DFT results

Pm-3m SmRh(111) on I4/mcm TlInTe2(100) / r2SCAN+rVV10 (remark: this method failed a lab check: work of separation) / work of interfacial separation 1.81 J/m2
P42/mnm MoO2(101) on P-3m1 BaMg2P2(0001) / r2SCAN+rVV10 (remark: this method failed a lab check: work of separation) / work of interfacial separation 1.66 J/m2
TiB(001)/monoclinic ZrO$_2$(11$\bar{1}$) junction / r2SCAN+rVV10 (remark: this method failed a lab check: work of separation) / work of interfacial separation 2.24 J/m2
Si(100)/AlInP$_2$(100) [zincblende (110)] junction / r2SCAN+rVV10 / work of interfacial separation 1.88 J/m2 / closest atomic contact across the interface 2.21 Å / interface dipole potential step ΔV 0.13 eV
MgAl$_2$O$_4$(110)/InGaAs$_2$(112) [zincblende (110)] junction / r2SCAN+rVV10 / work of interfacial separation 1.14 J/m2 / closest atomic contact across the interface 1.94 Å / interface dipole potential step ΔV -0.303 eV
NiSb$_2$(010)/triclinic HfZrO$_4$(001) [baddeleyite (001)] junction / r2SCAN+rVV10 (remark: this method failed a lab check: work of separation) / work of interfacial separation 0.59 J/m2
LiCl(100)/SrO(100) junction / r2SCAN+rVV10 / work of interfacial separation 0.742 J/m2 / closest atomic contact across the interface 2.31 Å / interface dipole potential step ΔV 2.72 eV
Hg$_3$S$_2$Cl$_2$(100)/tetragonal GeO$_2$(100) junction / r2SCAN+rVV10 / work of interfacial separation 0.45 J/m2 / closest atomic contact across the interface 2.51 Å / interface dipole potential step ΔV -1.22 eV
3R-MoS$_2$ bilayer / r2SCAN+rVV10 (remark: this method failed a lab check: work of separation) / interlayer separation energy 0.342 J/m2
SnO$_2$(110)/AlInP$_2$(100) [zincblende (110)] junction, lattice match 3 / r2SCAN+rVV10 / work of interfacial separation 1.83 J/m2 / closest atomic contact across the interface 1.67 Å / interface dipole potential step ΔV 0.810 eV
tetragonal YSi$_2$(001)/TiSi$_2$(010) [Cmcm] junction / r2SCAN+rVV10 / work of interfacial separation 2.52 J/m2 / closest atomic contact across the interface 2.43 Å / work function difference (YSi$_2$ minus TiSi$_2$) 0.78 eV
CoPt(001)/NiSi(001) junction / r2SCAN+rVV10 / work of interfacial separation 4.19 J/m2 / closest atomic contact across the interface 2.20 Å / work function difference (CoPt minus NiSi) -0.192 eV
PtSb(10$\bar{1}$0)/Co$_2$FeAl(110) junction / r2SCAN+rVV10 / work of interfacial separation 2.62 J/m2 / closest atomic contact across the interface 2.42 Å / work function difference (PtSb minus Co$_2$FeAl) -0.19 eV
SrIn$_2$P$_2$(0001)/Bi$_2$In$_4$S$_9$(101) junction / r2SCAN+rVV10 / work of interfacial separation 0.76 J/m2 / closest atomic contact across the interface 2.46 Å
Nb$_2$O$_5$(100)/MoSe$_2$(0001) junction / r2SCAN+rVV10 / work of interfacial separation 0.41 J/m2 / closest atomic contact across the interface 3.03 Å / interface dipole potential step ΔV 0.29 eV
InGaSb$_2$(100) [zincblende (110)]/BaAgSb(10$\bar{1}$0) junction / r2SCAN+rVV10 / work of interfacial separation 0.546 J/m2 / closest atomic contact across the interface 2.61 Å / interface dipole potential step ΔV 0.658 eV
R-3m RbErO2(10-14) on Cmcm Ta3N5(001) / r2SCAN+rVV10 / work of interfacial separation 1.56 J/m2 / closest atomic contact across the interface 1.96 Å / interface dipole potential step ΔV -2.64 eV
Ba$_3$V$_2$O$_8$(0001)/SrS(100) junction / r2SCAN+rVV10 / work of interfacial separation 0.436 J/m2 / closest atomic contact across the interface 2.74 Å / interface dipole potential step ΔV -1.68 eV
Cu(100)/BaSe(100) junction / r2SCAN+rVV10 (remark: this method failed a lab check: work of separation) / work of interfacial separation 0.917 J/m2
Au(110)/KDyS$_2$(10$\bar{1}$4) junction / r2SCAN+rVV10 (remark: this method failed a lab check: work of separation) / work of interfacial separation 1.12 J/m2
bilayer of Nb$_3$TeCl$_7$ / r2SCAN+rVV10 / interlayer separation energy 0.231 J/m2 / shear stiffness K$_s$ 13.5 GPa/nm / z$_{min}$(upper-layer nuclei) − z$_{max}$(lower-layer nuclei) 2.94 Å
CaAg(001)/In(101) junction / r2SCAN+rVV10 / work of interfacial separation 1.58 J/m2 / closest atomic contact across the interface 2.79 Å / work function difference (CaAg minus In) -0.79 eV
Ni(111) in contact with Ta-terminated TaN(10$\bar{1}$2) (tungsten carbide structure) / r2SCAN+rVV10 / work of separation (WoS) 4.47 J/m2 / W$_{ad}$ (capped at 2γ_metal) 4.47 J/m2 / Young contact angle θ$_Y$ 36 deg / interlayer distance at the interface 1.78 Å
P4/mmm NbRu(101) on Pm-3m HfIr3(100) / r2SCAN+rVV10 / work of interfacial separation 5.45 J/m2 / closest atomic contact across the interface 2.46 Å / work function difference (NbRu minus HfIr$_3$) -0.608 eV